## RbSbS3 [P21]
r2SCAN+rVV10 results
conventional cell volume: 293.3 Å³
number of formula units Z: 2

## monoclinic Na2HOCl [P21/m, no. 11]
r2SCAN+D3(BJ) results
cell volume: 145.9 Å³
number of formula units Z: 2

## monoclinic Ba2AlSnP [P21/m, no. 11]
SevenNet-0 (machine-learned potential) results
cell volume (10 atoms): 359.3 Å³
volume per atom: 35.93 Å³

## cubic RuNiZnGa [F-43m, no. 216]
GGA-PBEsol results
conventional cell volume (Z = 4): 199.9 Å³

## hexagonal B4N3As [P-6m2, no. 187]
SevenNet-l3i5+D3(BJ) (machine-learned potential) results
remark: doubtful: it relaxed to a cell whose proportions differ from the given one's by over 8%
volume of the unit cell: 77.43 Å³
number of atoms in the cell: 8

## orthorhombic CuAl5 [Pmmn, no. 59]
GGA-PBEsol results
volume of the unit cell: 184.5 Å³
number of formula units Z: 2

## rhombohedral Pd3AgCu2Au2 [R3m, no. 160]
GGA-PBEsol results
conventional cell volume (hexagonal axes): 353.1 Å³
number of formula units Z: 3

## rhombohedral ordered CdS0.2Se0.8 [R3m, no. 160]
Stillinger-Weber (force field) results
unit cell volume (hexagonal axes, 30 atoms): 812.8 Å³

## TiRuTe [F-43m]
PET-OMAD-S (machine-learned potential) results
unit cell volume (Z = 4): 224.3 Å³

## A15 V3Pd [Pm-3n]
GGA-PBEsol results
cell volume (Z = 2): 107.2 Å³
volume per atom: 13.40 Å³

## orthorhombic K2AgVTe4 [Fddd, no. 70]
GGA-PBE results
unit cell volume: 2299 Å³
number of atoms in the cell: 64

## trigonal CuInO [P-3, no. 147]
r²SCAN results
unit cell volume: 505.8 Å³
number of formula units Z: 12